DFT results

With DFT-r2SCAN, we obtain for the francium indium oxide Fr₂In₄O₇ (P-31m, No. 162) an E_hull of 48 meV atom⁻¹, a calculated density of 7.77 g/cm3 and a formation energy with SOC of -1.673 eV per atom.
Calculations on LaTe₃ (lanthanum tritelluride) (Cmcm, No. 63) with r2SCAN+rVV10 yield an optical dielectric constant (real part, 633 nm) of -2.0 and an imaginary part of the dielectric constant at a wavelength of 633 nm of 2.5.
With r2SCAN+rVV10, we obtain for Sr₄BiNTe (I4mm, No. 107) (300 K) a phonon frequency at 50% of cumulative κ_lat (grain size 100 nm) of 52 cm⁻¹ and a phonon frequency at 90% of cumulative κ_lat (grain size 100 nm) of 326 cm⁻¹.
With DFT-r2SCAN, we obtain for NbRh₅Pt₆ intermetallic (Immm, No. 71) a Nb 4d electron count per atom (filled states) of 4.0, an E_F-referenced center of mass of the occupied Nb 4d partial DOS of -3.67 eV, a Rh 4d electron count per atom (filled states) of 8.2, an E_F-referenced center of mass of the occupied Rh 4d partial DOS of -2.66 eV, a Pt 5d electron count per atom (filled states) of 8.8 and an E_F-referenced center of mass of the occupied Pt 5d partial DOS of -3.90 eV.
Calculations on ordered CaPb₂Se₁.₅S₁.₅ (P2/m, No. 10) with DFT-PBEsol yield a calculated density of 6.559 g/cm3, a mean NN distance of 2.946 Å, a lattice parameter along the a axis of 7.255 Å, a b-axis lattice constant of 4.189 Å, a unit cell dimension c of 10.35 Å and an interaxial angle β in the conventional cell of 90.00 degrees.
With DFT-r2SCAN, we obtain for Cu₂ZnSnS₃Se (P1, No. 1) (+1% uniaxial deformation along [010]) a lowest ω_opt(Γ) (< 0 if imaginary) of 69.95 cm⁻¹.
With DFT-r2SCAN, we obtain for the strontium titanium oxide Sr₂Ti₇O₁₆ (R-3, No. 148) (300 K) a 50% thermal conductivity accumulation frequency of 82 cm⁻¹ and a 90% thermal conductivity accumulation frequency of 341 cm⁻¹.
Calculations on ordered Zr₁.₅Ti₀.₅VGe₂ (Amm2, No. 38) with rev-vdW-DF2 (remark: doubtful: it includes the strain energy of another functional's geometry) yield a formation energy per atom of -0.6 eV per atom.
Calculations on TaNbPt intermetallic (P4/nmm, No. 129) with DFT-PBEsol yield a V/N of 17 Å^3/atom.
With DFT-r2SCAN, we obtain for pyrochlore erbium stannate a V/N of 13 Å^3/atom.
Calculations on CaAu₁₀Bi intermetallic (Pmmm, No. 47) with DFT-r2SCAN yield an average Ca Bader charge of 1.55 e, an average Au Bader charge of -0.22 e and an average Bi Bader charge of 0.63 e.
With DFT-r2SCAN, we obtain for ordered ScSb₀.₇₅P₀.₂₅ (Cmmm, No. 65) a Drude plasma frequency of 2.42 eV, an rms Fermi velocity ⟨v_F²⟩^(1/2) of 5.93 ×10⁵ m/s, a product of electrical resistivity ρ and carrier mean free path λ of 51.3 ×10⁻¹⁶ Ω m², a smallest principal plasma frequency of 2.24 eV, a maximum plasma energy ħω_p of 2.64 eV and a ρλ product along the best axis of 43.7 ×10⁻¹⁶ Ω m².
With DFT-r2SCAN, we obtain for TiCoCu (Cmcm) (remark: metallic, and in good metals electrons carry most of the heat) a bulk-to-shear modulus ratio of 2.33, a longitudinal sound velocity of 5.77 km s⁻¹, a sound velocity v_T (shear mode) of 3.02 km s⁻¹, an average speed of sound of 3.37 km s⁻¹, a T_Debye of 432 K and an amorphous limit of the lattice thermal conductivity of 1.2 W/m·K.
Calculations on Mg₂NiIr intermetallic (Fm-3m, No. 225) with DFT-r2SCAN yield a CIELAB lightness of 82, an a* value of 3, a CIELAB b* of 4 and a CIELAB chroma of 5.
With r2SCAN+U, we obtain for the silver manganese vanadium oxide Ag₂Mn₃V₃O₁₂ (C2/c, No. 15) an O 2p electron count per atom (filled states) of 4.9 and a centroid of the occupied O 2p PDOS (E_VBM = 0) of -4.07 eV.
With r2SCAN shifted to the HSE06 gap, we obtain for LaVO₂(IO₃)₄·H₂O (P2₁, No. 4) a n(0) of 1.99, a high-frequency dielectric constant of 3.97, a refractive index n (λ = 589 nm) of 2.05, a double refraction at long wavelengths of 0.053, a birefringence at 589 nm of 0.062 and an Abbe number (ν_d) of 26.
Calculations on the potassium thorium bromide K₂ThBr₆ (P-31m, No. 162) (+2% uniaxial deformation along [11-20]) with HSE06+D3(BJ) yield a lowest ω_opt(Γ) (< 0 if imaginary) of -27.79 cm⁻¹.
With DFT-r2SCAN, we obtain for Hf₂Co₂Sn intermetallic (Cmmm, No. 65) a bulk modulus of 119 GPa.
Calculations on Pd₃Cu₂ intermetallic (C2/m, No. 12) with DFT-PBEsol yield a V/N of 13 Å^3/atom.
With DFT-r2SCAN, we obtain for ordered MgSe₀.₇₅S₀.₂₅ (Pm-3m, No. 221) a highest polar LO phonon frequency of 338 cm⁻¹.
Calculations on the cesium potassium strontium iodide CsKSrI₄ (I4mm, No. 107) with r2SCAN+rVV10 shifted to the HSE06 gap yield a n_⊥c (λ = 589 nm) of 1.78 and a refractive index along the c axis at 589 nm of 1.79.
With r2SCAN+SOC, we obtain for the lanthanum yttrium sulfide La₃YS₄ (Cmmm, No. 65) a formation energy per atom of -2.4 eV per atom.
With DFT-HSE06, we obtain for SrCaPb (Pnma) a calculated direct gap E_g^dir of 0.64 eV, a calculated band-gap energy (incl. SOC) of 0.43 eV and a calculated E_g^dir (with SOC) of 0.43 eV.
With DFT-r2SCAN, we obtain for the europium scandium sulfide EuSc₃S₆ (P2₁/m, No. 11) a formation energy per atom of -2.1 eV per atom.
Calculations on FeNb4V3Se20 (Pm) with r2SCAN+rVV10 yield a magnetic moment at the Fe site of 3.28 Bohr magnetons.
With DFT-r2SCAN, we obtain for ScF₃ (scandium fluoride) (Pm-3m, No. 221) a largest linear electro-optic coefficient of 0.00 pm/V, a largest EO figure of merit n³r of 0.00 pm/V and a largest electro-optic n³r normalised to the permittivity along the field of 0.00 pm/V.
With DFT-r2SCAN, we obtain for ScHf (R-3m) a V_zz at the Sc nucleus of -1.67 ×10²¹ V/m², a scandium electric field gradient (EFG) asymmetry parameter of 0.00, an absolute value of eQV_zz/h at the scandium nucleus of 8.86 MHz, a maximum scandium nuclear quadrupole resonance (NQR) frequency of 1.90 MHz, a V_zz at the Hf nucleus of 9.95 ×10²¹ V/m² and a hafnium electric field gradient (EFG) asymmetry parameter of 0.00.
Calculations on Sn3Te2Se (P-3m1) with r2SCAN+rVV10 yield a shear elastic modulus of 32 GPa and a Young's modulus E of 79 GPa.
Calculations on Sc₂RuGa₂ intermetallic (C2/m, No. 12) with DFT-r2SCAN yield an average Bader volume per Sc atom of 11.8 Å^3, an average Bader volume per Ru atom of 23.6 Å^3 and an average Bader volume per Ga atom of 21.5 Å^3.
Calculations on TiV₂Ru intermetallic (F-43m, No. 216) (under 9 GPa) with DFT-r2SCAN yield a lowest ω_opt(Γ) (< 0 if imaginary) of 235.8 cm⁻¹.
With DFT-r2SCAN, we obtain for Sc₃Se₂S₂ (C2/m, No. 12) a C44 of 39.2 GPa, a C55 of 49.2 GPa, a C66 of 50.9 GPa, a C15 of -0.9 GPa, a C25 of -5.7 GPa and a C35 of 23.4 GPa.
Calculations on a B interstitial defect (Bᵢ) in titanium niobium carbide Ti₃NbC (C2/m, No. 12) with DFT-r2SCAN yield an E_bind (single B interstitial) of 0.51 eV, a ΔV on adding one B atom of 9.4 Å^3 and a change in the cell's net magnetic moment due to a single boron interstitial of 0.00 Bohr magnetons.